First-principles data

r2SCAN+rVV10 run on non-crystalline lanthanum tellurium oxide (Te/(La+Te) = 0.47) (remark: a learned potential made the glass) finished: specific mass = 5.80 g/cm³
r2SCAN run on GaZnMn6N2 (Fm-3m, No. 225) finished: volumetric mass density = 6.73 g/cm³, formation energy with respect to competing phases = 1 meV atom⁻¹, E_coh = 3.71 eV per atom, electronic density of states at the Fermi level N(EF) = 0.38 per eV per atom
r2SCAN+U run on Cr2PdO6 (Pnnm, No. 58) finished: volumetric mass density = 5.50 g/cm³, formation energy with respect to competing phases = 54 meV atom⁻¹
r2SCAN run on InNiGe (R-3m, No. 166) finished: volumetric mass density = 7.90 g/cm³, E_coh = 3.80 eV per atom, electronic density of states at the Fermi level N(EF) = 0.338 per eV per atom
PBEsol run on VZr8 (I4/mmm, No. 139) finished: volumetric mass density = 6.847 g/cm³, mean nearest-neighbour distance = 2.938 Å, cell length a = 10.98 Å, cell length c = 3.142 Å, average Zr-site bond length (first coordination sphere) = 3.158 Å
r2SCAN+U run on Mn2CuO4 (P-1, No. 2) finished: volumetric mass density = 5.19 g/cm³; vs lab value: Mn2CuO4 (Fd-3m): density = 5270 kg/m³, or 5.27 g/cm³
r2SCAN run on SnHfO4 (P2/c, No. 13) finished: volumetric mass density = 7.218 g/cm³, mean nearest-neighbour distance = 2.049 Å, cell length a = 5.638 Å, b-axis lattice constant = 5.637 Å, cell length c = 5.962 Å, β (conventional cell) = 118.7 deg
r2SCAN run on Co7Fe (Fm-3m, No. 225) finished: volumetric mass density = 8.90 g/cm³, E_coh = 4.71 eV per atom, electronic density of states at the Fermi level N(EF) = 0.59 per eV per atom